Simulation summary

We ran r2SCAN+rVV10 on monoclinic C9H13NOS2 (space group P2_1/m) and found that its average net Bader charge per C atom is 0.19 e, its average net Bader charge per H atom is 0.03 e, its average net Bader charge per O atom is -1.20 e, its average net Bader charge per N atom is -1.26 e and its average net Bader charge per S atom is 0.17 e. We ran r²SCAN on monoclinic Sr2Cu(SeO3)2Cl2 (space group P2_1/c) and found that its minimum selenium–oxygen bond distance d_min is 1.67 angstrom, its minimum copper–oxygen bond distance d_min is 1.99 angstrom, its minimum strontium–oxygen bond distance d_min is 2.55 angstrom and its minimum copper–chlorine bond distance d_min is 2.75 angstrom. We ran r²SCAN on a PdH/SiGe(110) stack and found that its energy per unit interface area is -0.83 J m⁻². We ran r²SCAN on monoclinic Mn3FeB4 (space group Pm) and found that its net magnetic moment μ is 1.03 μ_B/atom. When monoclinic Li6YLuAs4 (space group C2/m) is calculated with vdW-DF-cx (remark: doubtful: the gap is so narrow that the bands may be crossed or inverted), the calculated minimum direct band gap is 0.108 eV. We ran r2SCAN+U on MgV2O5 (space group Cmcm) and found that its DOS effective mass m_d* of the conduction band is 8.6 m0, its effective density of states for electrons at T = 300 K is 6.3e+20 cm⁻³, its E(next same-spin CB) − E(lowest CB) is 0.00 eV, its m_h* is 11 m0, its density of states effective mass of holes is 19 m0 and its N_V (300 K) is 2e+21 cm⁻³. When electrons in the conduction band of monoclinic GaAl2As3 (space group Cc) is calculated with HSE06 + SOC, the thermopower S with 1e+18 carriers/cm³ at 900 K is -635 μV K⁻¹, the thermopower S with 1e+19 carriers/cm³ at 900 K is -438 μV K⁻¹, the thermopower S with 1e+20 carriers/cm³ at 900 K is -249 μV K⁻¹ and the thermopower S with 1e+21 carriers/cm³ at 900 K is -114 μV K⁻¹. We ran HSE06 on orthorhombic KAgZrSe3 (space group Cmcm) and found that its calculated direct gap E_g^dir is 1.09 eV and its calculated SOC-corrected band gap is 1.05 eV. We ran r²SCAN on V4MoMn (space group P-3m1) and found that its net magnetic moment μ is 0.00 μ_B/atom. When D024 HfPd3 (space group P63/mmc) is calculated with r2SCAN + SOC (remark: The undoped crystal's own electrons and holes change the coefficient by 10 μV/K or more up to 10²¹ per cm³ at 300 K, up to 10²¹ at 600 K and up to 10²¹ at 900 K, and the second set's often at heavier doping and lower temperature too. Those values hang on the overlap, and on giving electrons and holes the same relaxation time. HSE06 gives these bands no gap), the undoped Seebeck coefficient at 300 K in the density-of-states scattering model is 14 μV K⁻¹, the undoped Seebeck coefficient at 600 K in the density-of-states scattering model is 21 μV K⁻¹ and the undoped Seebeck coefficient at 900 K in the density-of-states scattering model is 31 μV K⁻¹. We ran r2SCAN+rVV10 with HSE06 band edges on WSi2N4/SnSe2 bilayer (remark: unreliable, as it has next to no gap) and found that its conduction band offset E_c(WSi2N4) − E_c(SnSe2) is 2.07 eV. When rhombohedral LaFe2Si (space group R-3m) is calculated with HISS (remark: doubtful; without LO-TO splitting), the highest phonon wavenumber at q = 0 (without LO–TO splitting) is 326 cm⁻¹. We ran r2SCAN+rVV10 on orthorhombic NaSn(HPO4)F (space group Pnma) and found that its calculated direct gap E_g^dir is 4.26 eV and its calculated SOC-corrected band gap is 3.78 eV. When monoclinic Cu2MnSnSeS3 (space group Cm) is calculated with r²SCAN, the electron effective mass m_e* at 19° from c is 0.19 m0 and the electron effective mass perpendicular to that direction is 0.23 m0. When Cu2MgSiSe2S2 (space group C2) is calculated with r2SCANh, the electronic part of the relative permittivity (ε_el) is 6.02, the lowest optical phonon frequency at Γ is 74 cm⁻¹ and the highest Γ-point phonon frequency including LO–TO splitting is 528 cm⁻¹. We ran r²SCAN on orthorhombic WTaRe2Te8 (space group Imm2) and found that its calculated band gap is 0.00 eV. We ran r²SCAN on orthorhombic TiCoSn (space group Pnma) and found that its zz component of the Ti electric-field-gradient tensor in its principal axis system is -1.34 ×10²¹ V/m², its EFG asymmetry parameter η at the Ti site is 0.03, its magnitude of e²qQ/h at the Ti site is 7.99 MHz, its highest NQR transition frequency for Ti is 1.71 MHz, its zz component of the Co electric-field-gradient tensor in its principal axis system is -2.25 ×10²¹ V/m² and its EFG asymmetry parameter η at the Co site is 0.61. When Ti3CoIr2Ga2Al (space group Amm2) is calculated with r²SCAN, the single-crystal elastic constant C11 is 290 GPa, the single-crystal elastic constant C12 is 108 GPa, the single-crystal elastic constant C13 is 113 GPa, the single-crystal elastic constant C22 is 323 GPa, the single-crystal elastic constant C23 is 158 GPa and the single-crystal elastic constant C33 is 328 GPa. When the (10-11) surface of Mo3N2 (space group R-3c) (8.3 Å film) is calculated with r²SCAN, the density of states N(E) averaged over approximately E_F ± 0.2 eV is 0.640 states/eV per atom. When tetragonal Li2Ti2CoRhSi2 (space group P-4m2) is calculated with r²SCAN, the formation enthalpy is -0.70 eV/atom. When Co on Sb's site in orthorhombic Sb2Se3 (space group Pnma) (site 4c at 0.36 0.25 0.96, in the growth that favours it most) is calculated with r2SCAN+rVV10 with HSE06 band edges, the defect formation energy at mid-gap is 0.97 eV. When La4Sn3 (space group I-43d) is calculated with r2SCAN+rVV10, the cell volume per atom is 33.6 Å3/atom. We ran SevenNet-l3i5 (machine-learned potential) on monoclinic K4Pd2S3O3 (space group Cm) and found that its incompressibility is 40 GPa. We ran r²SCAN on tetragonal Mg5Au4In (space group P4/mmm) and found that its real part of the dielectric function at 633 nm is -29 and its imaginary part of the dielectric constant at a wavelength of 633 nm is 10. We ran r²SCAN on tetragonal ordered SrPt2Sb0.5As1.5 (space group P-4m2) and found that its L* is 73, its CIELAB a* is -2, its yellowness (b*) is 11 and its CIELAB chroma C* is 11. When orthorhombic MgAg2Zn6 (space group Immm) is calculated with r²SCAN, the real part of the dielectric function at 633 nm is -15 and the imaginary part of the dielectric constant at a wavelength of 633 nm is 20. We ran r²SCAN on hexagonal V2CN (space group P6_3/mmc) and found that its incompressibility is 327 GPa. When hexagonal HfAgSi (space group P-6m2) is calculated with r²SCAN, the reflectance (λ = 450 nm) is 49 %, the reflectance (λ = 550 nm) is 50 %, the reflectance (λ = 633 nm) is 53 % and the reflectance (λ = 650 nm) is 53 %. We ran r2SCAN+rVV10 on triclinic P2N7H12Br (space group P-1) and found that its energy above hull (E_hull) is 9 meV per atom, its cohesive energy E_c is 3.68 eV/atom and its mass density is 1.96 g/cc. When rhombohedral Mg2AlTi3S8 (space group R-3m) is calculated with r²SCAN, the resistivity–mean free path product along the worst axis is 531 ×10⁻¹⁶ Ω m² and the current spin polarization is 100 %. When the W_{i} defect in 2H-WS2 (space group P6_3/mmc) is calculated with r2SCAN+rVV10 with HSE06 band edges (remark: further charges may be stable), the charge-state transition level (+2/+1) referenced to the VBM is 0.82 eV, the charge-state transition level (+2/+1) under the CBM is 0.84 eV, the charge-state transition level (+1/0) referenced to the VBM is 1.06 eV and the charge-state transition level (+1/0) under the CBM is 0.59 eV. We ran r2SCAN+rVV10 shifted to the HSE06 gap on BaSiSe3 (space group C2/m) and found that its static refractive index n(0) is 2.39, its electronic part of the relative permittivity (ε_el) is 5.71, its refractive index n (λ = 589 nm) is 2.53, its long-wavelength Δn is 0.145, its birefringence at a wavelength of 589 nm is 0.176 and its Abbe's number is 13.